First-principles data

DFT (r2SCAN) gives Sr2Pd4Ge3Bi (P-4m2) a ΔE_hull of 60 meV per atom, a cohesive energy of 4.06 eV atom⁻¹, an electronic density of states at the Fermi level N(EF) of 0.45 per eV per atom, a γ_band of 10.6 mJ/(mol K²), a ρ_calc of 8.06 g/cc and a formation energy per atom including spin-orbit coupling of -0.652 eV atom⁻¹.
PBEsol+DMFT gives tetragonal V-Pd-In compound VPd6In (P4/mmm, no. 123) (pressure: 2.5 GPa) a γ of 29.800 mJ/(mol K²).
r2SCAN+rVV10, harmonic, at constant volume gives tetragonal strontium cobalt silicide (SrCoSi) (P4/nmm, no. 129) a molar heat capacity at constant volume at 298 K (harmonic, r²SCAN) of 66.9 J/(mol K).
r2SCAN+rVV10 predicts that amorphous 65TiO2-27ZrO2-8SiO2 (mol%) (remark: a learned potential made the glass) has a S_vib at T = 300 K of 2.06 k_B per atom and a zero-point energy per atom of 75.7 meV per atom.
DFT (r2SCAN) gives tetragonal Ca-Au-In-Ga compound Ca2Au3InGa4 (P-4m2, no. 115) a ΔE_hull of 16 meV per atom, a cohesive energy of 3.39 eV atom⁻¹, an electronic density of states at the Fermi level N(EF) of 0.38 per eV per atom, a γ_band of 8.9 mJ/(mol K²), a ρ_calc of 8.52 g/cc and a formation energy per atom including spin-orbit coupling of -0.587 eV atom⁻¹.
PBEsol+DMFT gives hexagonal nickel gallium arsenide (Ni4GaAs3) (P-6m2, no. 187) a γ of 10.008 mJ/(mol K²).
DFT (r2SCAN) gives hexagonal Ag2P3O9 (P6_3/mcm, no. 193) a ΔE_hull of 3 meV per atom, a cohesive energy of 4.73 eV atom⁻¹, an electronic density of states at the Fermi level N(EF) of 0.21 per eV per atom, a γ_band of 7.0 mJ/(mol K²) and a ρ_calc of 4.07 g/cc.
r2SCAN+rVV10 predicts that Sn3Bi (P4/mmm) has a ΔE_hull of 95 meV per atom, a cohesive energy of 3.14 eV atom⁻¹, an electronic density of states at the Fermi level N(EF) of 0.57 per eV per atom, a γ_band of 5.36 mJ/(mol K²), a ρ_calc of 7.94 g/cc and a formation energy per atom including spin-orbit coupling of 0.101 eV atom⁻¹.
DFT (r2SCAN) gives tetragonal Fe-Rh compound Fe2Rh3 (I4/mmm, no. 139) a ΔE_hull of 12 meV per atom, a cohesive energy of 5.31 eV atom⁻¹, an electronic density of states at the Fermi level N(EF) of 0.27 per eV per atom, a γ_band of 3.25 mJ/(mol K²) and a ρ_calc of 10.23 g/cc.
DFT (r2SCAN) gives Sr8Ga2Al (C2/m) a ΔE_hull of 22 meV per atom, a cohesive energy of 2.36 eV atom⁻¹, an electronic density of states at the Fermi level N(EF) of 0.32 per eV per atom, a γ_band of 8.2 mJ/(mol K²) and a ρ_calc of 3.37 g/cc.
DFT (r2SCAN) gives rhombohedral Ca-Pd-Zn compound Ca2Pd2Zn15 (R-3m, no. 166) a ΔE_hull of 12 meV per atom, a cohesive energy of 2.12 eV atom⁻¹, an electronic density of states at the Fermi level N(EF) of 0.25 per eV per atom, a γ_band of 11.2 mJ/(mol K²) and a ρ_calc of 7.05 g/cc.
DFT (r2SCAN) predicts that orthorhombic barium nickel silicide (BaNiSi) (Cmce, no. 64) has a ΔE_hull of 7 meV per atom, a cohesive energy of 4.32 eV atom⁻¹, an electronic density of states at the Fermi level N(EF) of 0.78 per eV per atom, a γ_band of 5.52 mJ/(mol K²) and a ρ_calc of 5.10 g/cc.